{"formula": "InAlSnF6", "sg": "Cm", "xc": "r2SCAN+rVV10 and r2SCAN", "remark": "signs depend on the cell's orientation", "piezoelectric stress coefficient e11 [C m⁻²]": -0.37, "piezoelectric stress coefficient e12 [C m⁻²]": -0.09, "piezoelectric stress coefficient e13 [C m⁻²]": 0.04, "piezoelectric stress coefficient e15 [C m⁻²]": -0.05, "piezoelectric stress coefficient e24 [C m⁻²]": -0.17, "piezoelectric stress coefficient e26 [C m⁻²]": 0.04}
{"formula": "AlGaZnF6", "sg": "#149", "xc": "r2SCAN", "remark": "signs depend on the cell's orientation", "piezoelectric stress coefficient e14 [C m⁻²]": 0.00, "piezoelectric stress coefficient e22 [C m⁻²]": -0.41}
{"formula": "KSb4F13", "sg": "I-4", "xc": "r2SCAN", "remark": "signs depend on the cell's orientation", "piezoelectric stress coefficient e14 [C m⁻²]": -0.15, "piezoelectric stress coefficient e15 [C m⁻²]": -0.29, "piezoelectric stress coefficient e31 [C m⁻²]": -0.29, "piezoelectric stress coefficient e36 [C m⁻²]": 0.23}
{"formula": "TiV7O12", "sg": "P1", "xc": "r2SCAN+U and HSE06", "remark": "signs depend on the cell's orientation", "piezoelectric stress coefficient e31 [C m⁻²]": -0.05, "piezoelectric stress coefficient e32 [C m⁻²]": -0.02, "piezoelectric stress coefficient e33 [C m⁻²]": 0.78, "piezoelectric stress coefficient e34 [C m⁻²]": 0.23, "piezoelectric stress coefficient e35 [C m⁻²]": 0.21, "piezoelectric stress coefficient e36 [C m⁻²]": 0.04}
{"formula": "TiMnCoSi", "sg": "F-43m", "xc": "r2SCAN", "remark": "signs depend on the cell's orientation", "piezoelectric stress coefficient e14 [C m⁻²]": -0.70}
{"formula": "ZnGeP2 (ZGP)", "sg": "#115", "xc": "r2SCAN", "remark": "signs depend on the cell's orientation", "piezoelectric stress coefficient e15 [C m⁻²]": 0.15, "piezoelectric stress coefficient e31 [C m⁻²]": 0.00}
{"formula": "Cs2Hg3I8·H2O", "sg": "#8", "xc": "r2SCAN+rVV10 and r2SCAN", "remark": "signs depend on the cell's orientation", "piezoelectric stress coefficient e31 [C m⁻²]": 0.03, "piezoelectric stress coefficient e32 [C m⁻²]": -0.03, "piezoelectric stress coefficient e33 [C m⁻²]": 0.11, "piezoelectric stress coefficient e35 [C m⁻²]": 0.02}
{"formula": "V2MnK2O7", "sg": "#113", "xc": "r2SCAN+U and HSE06", "remark": "signs depend on the cell's orientation", "piezoelectric stress coefficient e14 [C m⁻²]": 0.01, "piezoelectric stress coefficient e36 [C m⁻²]": -0.13}